Calculated properties

Sc₃Re₂Si₄ (scandium rhenium silicide) (space group C2/c) by DFT-r2SCAN => states at Fermi level with spin-orbit coupling 0.41 per eV per atom
K₃U₃VSe₈ (potassium uranium vanadium selenide) (space group R3̄m) by r²SCAN+rVV10 => states at Fermi level with spin-orbit coupling 0.27 per eV per atom
IrGe₂ (iridium germanide) (space group C2/m) by DFT-r2SCAN => states at Fermi level with spin-orbit coupling 0.33 per eV per atom
La-Pt-Zn-Al compound La₂Pt₃ZnAl₄ (space group P4̄m2) by DFT-r2SCAN => states at Fermi level with spin-orbit coupling 0.63 per eV per atom, cohesive energy with spin-orbit coupling 4.92 eV/atom
Am₂Se₂S (space group Cmcm) by r²SCAN+rVV10 => states at Fermi level with spin-orbit coupling 1.21 per eV per atom
Mg-Hf-Fe-Rh compound Mg₂HfFeRh₄ (space group P4/mmm) by DFT-r2SCAN => states at Fermi level with spin-orbit coupling 0.19 per eV per atom, cohesive energy with spin-orbit coupling 5.04 eV/atom
La2Pd3PtZn4 (space group P-4m2) by DFT-r2SCAN => states at Fermi level with spin-orbit coupling 0.48 per eV per atom
Hf5ZrN4 (space group C2/m) by DFT-r2SCAN => states at Fermi level with spin-orbit coupling 0.43 per eV per atom, cohesive energy with spin-orbit coupling 7.02 eV/atom
Y6TeSe2S3 (space group C2/m) by DFT-r2SCAN => states at Fermi level with spin-orbit coupling 0.32 per eV per atom
Ca-Mg-Ir compound CaMg₃Ir (space group P2₁/m) by DFT-r2SCAN => states at Fermi level with spin-orbit coupling 0.39 per eV per atom, cohesive energy with spin-orbit coupling 2.94 eV/atom
Cu-Au-Ga compound CuAuGa₄ (space group P4/mmm) by DFT-r2SCAN => states at Fermi level with spin-orbit coupling 0.28 per eV per atom
Mg-Ir-Zn compound Mg₄Ir₃Zn (space group I4/mmm) by DFT-r2SCAN => states at Fermi level with spin-orbit coupling 0.28 per eV per atom, cohesive energy with spin-orbit coupling 3.75 eV/atom
Ba-Ag-Au compound BaAg₆Au₆ (space group Immm) by DFT-r2SCAN => states at Fermi level with spin-orbit coupling 0.25 per eV per atom
Li₂Pd₄HgGe (lithium palladium mercury germanide) (space group R3̄m) by DFT-r2SCAN => states at Fermi level with spin-orbit coupling 0.43 per eV per atom
K₅Pb₂S₅ (potassium lead sulfide) (space group C2/m) by r²SCAN+rVV10 => states at Fermi level with spin-orbit coupling 0.19 per eV per atom
Fr₃KHg₂F₉ (francium potassium mercury fluoride) (space group P3̄m1) by DFT-r2SCAN => states at Fermi level with spin-orbit coupling 0.21 per eV per atom
Sr-Pd-Pt-Al compound Sr₂Pd₃PtAl₄ (space group P4̄m2) by DFT-r2SCAN => states at Fermi level with spin-orbit coupling 0.50 per eV per atom
Ca-Ni-Au compound Ca₄NiAu (space group C2/c) by DFT-r2SCAN => states at Fermi level with spin-orbit coupling 0.58 per eV per atom
YScRuIr (space group F-43m) by DFT-r2SCAN => states at Fermi level with spin-orbit coupling 0.44 per eV per atom, cohesive energy with spin-orbit coupling 5.85 eV/atom
K₂MgNpO₆ (potassium magnesium neptunium oxide) (space group Fm3̄m) by DFT-r2SCAN => states at Fermi level with spin-orbit coupling 0.71 per eV per atom
BaSrPtAg (space group F-43m) by DFT-r2SCAN => states at Fermi level with spin-orbit coupling 0.56 per eV per atom
B8 beryllium telluride by DFT-r2SCAN => states at Fermi level with spin-orbit coupling 0.12 per eV per atom
Hf₆CuSb₂ (hafnium copper antimonide) (space group P6̄2m) by DFT-r2SCAN => states at Fermi level with spin-orbit coupling 0.65 per eV per atom
La-Au-Al compound La₂Au₄Al₃ (space group Cmce) by DFT-r2SCAN => states at Fermi level with spin-orbit coupling 0.48 per eV per atom
EuIrIn4 (space group Pmma) by DFT-r2SCAN => states at Fermi level with spin-orbit coupling 0.56 per eV per atom
Li2ZrSnSe4 (space group P2/m) by DFT-r2SCAN => states at Fermi level with spin-orbit coupling 0.11 per eV per atom
ScPtCuAl (space group F-43m) by DFT-r2SCAN => states at Fermi level with spin-orbit coupling 0.43 per eV per atom, cohesive energy with spin-orbit coupling 5.01 eV/atom
Sr-Ag-Sn compound SrAg₄Sn₂ (space group P4₂/mnm) by DFT-r2SCAN => states at Fermi level with spin-orbit coupling 0.49 per eV per atom
Hf-Rh-Ga compound HfRhGa (space group P6̄2m) by DFT-r2SCAN => states at Fermi level with spin-orbit coupling 0.65 per eV per atom
Ca-Au-In compound CaAu₆In (space group Amm2) by DFT-r2SCAN => states at Fermi level with spin-orbit coupling 0.34 per eV per atom
TaNbNiP (tantalum niobium nickel phosphide) (space group P2₁/m) by DFT-r2SCAN => states at Fermi level with spin-orbit coupling 0.49 per eV per atom, cohesive energy with spin-orbit coupling 6.25 eV/atom
La₅Ga₂Sb (lanthanum gallium antimonide) (space group I4/mcm) by DFT-r2SCAN => states at Fermi level with spin-orbit coupling 0.77 per eV per atom